Q: What does r2SCAN+rVV10 give for RbCsGeTe2Se (space group C2/m)?
A: The 5p orbital population per Cs atom (occupied states) is 6.0, the centroid of the occupied Cs 5p PDOS (E_VBM = 0) is -8.15 eV, the 4p orbital population per Rb atom (occupied states) is 6.0, the centroid of the occupied Rb 4p PDOS (E_VBM = 0) is -10.78 eV, the 4s orbital population per Ge atom (occupied states) is 1.3 and the centroid of the occupied Ge 4s PDOS (E_VBM = 0) is -9.06 eV.

Q: What does PBEsol give for Cd2BeS3 (space group Cmc21)?
A: The mean high-frequency relative permittivity is 6.038 and the long-wavelength index of refraction (isotropic average) is 2.457.

Q: What does r2SCAN give for a (021) slab of LiBS2O8 (space group Pc) (top layer a half-occupied layer of O, then O, O (out of 3 O) and 2 O, from the bulk band edges)?
A: The surface ionization potential is 9.53 eV.

Q: What does r2SCAN give for Co3Ti4Zr2C3 (space group C2/c)?
A: The V/N is 13.1 Å³/atom.

Task: estimate the DD-r2SCANH result for aluminum monoxide (AlO) (space group Immm) (at the lattice parameters of GaO).
Answer: calculated minimum direct band gap 4.499 eV

Q: What does r2SCAN give for Sm3DyO6 (space group R-3)?
A: The mh* (ab plane) is 4.5 m₀ and the hole effective mass along the c axis is 17 m₀.

Task: estimate the r2SCAN+rVV10 result for Pm-3m VIr3(110) on F-43m InSb(110).
Answer: minimum distance across the interface d_min 2.66 Å and interface dipole 0.432 eV

Q: What does r2SCAN with HSE06 band edges give for an Y self-interstitial (Y_{i}) in alpha-yttrium fluorosulfide (space group P4/nmm) (in the growth regime where the defect forms most readily) (remark: further charges may be stable)?
A: The energy of defect formation with the Fermi level at the gap centre is 3.26 eV.

Task: estimate the r2SCAN+D3(BJ) result for scandium vanadate (ScVO4) (space group Cmcm).
Answer: CBM effective mass 1.15 m₀

Q: What does r2SCAN give for In3PtRh2Mg3 (space group P-62m)?
A: The Fermi-level DOS including spin-orbit effects is 0.41 per eV per atom.

Task: estimate the r2SCAN+rVV10 result for a Rb2S (111) (Fm-3m)/Ge4As2Te7 (0001) (R-3m) stack.
Answer: ideal work of separation (W_sep) 0.22 J m-2, minimum distance across the interface d_min 3.56 Å and interface dipole -1.35 eV

Q: What does r2SCAN give for Sn2NiLa5 (space group Pbam)?
A: The second-order elastic constant C11 is 56.5 GPa, the second-order elastic constant C12 is 30.9 GPa, the second-order elastic constant C13 is 44.5 GPa, the second-order elastic constant C22 is 75.3 GPa, the second-order elastic constant C23 is 42.2 GPa and the second-order elastic constant C33 is 92.5 GPa.

Q: What does r2SCAN give for In2Sc3 (space group R-3m)?
A: The resistivity × MFP, worst axis is 18.3 ×10⁻¹⁶ Ω m².

Q: What does r2SCAN+rVV10 give for C5H11IN2OS (space group P-1)?
A: The average QTAIM charge of C is 0.29 e, the average QTAIM charge of H is 0.25 e, the average QTAIM charge of O is -1.22 e, the average QTAIM charge of N is -1.33 e, the average QTAIM charge of S is 0.35 e and the average QTAIM charge of I is -0.68 e.

Task: estimate the r2SCAN+rVV10 shifted to the HSE06 gap result for AgCs2Br2F2 (space group Cmce).
Answer: index of refraction for a-polarized light (589 nm) 1.91, refractive index nb at 589 nm 1.80 and refractive index along the c axis at 589 nm 1.79

Q: What does r2SCAN+U give for MgFeMoO4 (space group Imma)?
A: The magnetisation μ₀M with spins free to rotate is 0.49 T and the net magnetisation per magnetic atom with non-collinear spins allowed is 1.65 Bohr magnetons.